Computed values

[r2SCAN+rVV10 with HSE06 band edges] Im-3m Ta(100) on Fm-3m Cs2PbCl6(100) (remark: this method failed a lab check: a barrier's change between two metals on one substrate): electron barrier height = 0.545 eV, hole barrier height = 1.88 eV
[r2SCAN+rVV10 with HSE06 band edges] monoclinic TaSe3(001)/orthorhombic Ag2SeO4(011) contact (remark: this method failed a lab check: a barrier's change between two metals on one substrate): electron barrier height = 1.05 eV, hole barrier height = 0.99 eV
[r2SCAN+rVV10 with HSE06 band edges] cubic NiSi2(111)/cubic Sc2O3(110) contact (remark: this method failed a lab check: a barrier's change between two metals on one substrate): electron barrier height = 1.63 eV, hole barrier height = 4.05 eV
[r2SCAN+rVV10 with HSE06 band edges] I4/m Nb21S8(100) on Fm-3m CaO(100) (remark: this method failed a lab check: a barrier's change between two metals on one substrate): electron barrier height = 1.36 eV, hole barrier height = 3.95 eV
[r2SCAN with HSE06 band edges] TaIr on Si(110) (remark: this method failed its lab check): electron barrier height = 0.56 eV, hole barrier height = 0.56 eV
[HSE06] Be in place of Ga at the interface of HfN(111) on GaN(0001), 2.85×10¹⁴ per cm² (remark: another sort of site lies lower; the cell has a built-in field; a lone dopant may differ; an idealized interface; the same calculation in r2SCAN failed its lab check on Si and Ge): n-type Schottky barrier height = 1.73 eV, barrier height for hole injection from the contact = 1.47 eV
[r2SCAN with HSE06 band edges] HfIr3/InAlAs2(001) stack (remark: this method failed its lab check): electron barrier height = 0.75 eV, hole barrier height = 0.61 eV
[r2SCAN+rVV10 with HSE06 band edges] Pt(111) on Zr-ended CaZrO3(010) (orthorhombic perovskite structure): electron barrier height = 3.04 eV
[r2SCAN+rVV10 with HSE06 band edges] cubic VIr3(110)/cubic Cu3VS4(110) contact (remark: this method failed a lab check: a barrier's change between two metals on one substrate): electron barrier height = 0.431 eV, hole barrier height = 1.57 eV
[r2SCAN+rVV10 with HSE06 band edges] antimonene monolayer contacted by Fe(110) (remark: this method failed a lab check: a barrier's change between two contacts, against spectra): electron barrier height = 0.799 eV, hole barrier height = 0.67 eV
[r2SCAN+rVV10 with HSE06 band edges] hexagonal Zr(10-11)/tetragonal SrS2(001) contact, lattice match 3 (remark: this method failed a lab check: a barrier's change between two metals on one substrate): electron barrier height = 0.993 eV, hole barrier height = 1.38 eV
[r2SCAN+rVV10 with HSE06 band edges] interface between Hf(0001) and Li2O(111): electron barrier height = 4.03 eV
[r2SCAN with HSE06 band edges] ScPd2Ga/GaAs(001) stack (remark: this method failed its lab check): electron barrier height = 0.67 eV, hole barrier height = 0.55 eV
[r2SCAN with HSE06 band edges] Cr3B4/β-Ga2O3(100) stack (remark: this method failed its lab check): electron barrier height = 0.16 eV, hole barrier height = 4.02 eV
[r2SCAN+rVV10 with HSE06 band edges] interface between Zr(0001) and AlF3(11−20) (remark: the interface didn't stay intact): electron barrier height = 2.89 eV
[r2SCAN+rVV10 with HSE06 band edges] cubic YPt3(100)/monoclinic V2Se9(110) contact (remark: this method failed a lab check: a barrier's change between two metals on one substrate): electron barrier height = 0.82 eV, hole barrier height = 0.71 eV